{"compound": "β-yttrium pyrosilicate", "space_group": "C2/m, monoclinic", "method": "HSE06", "calculated bandgap energy [eV]": 6.63}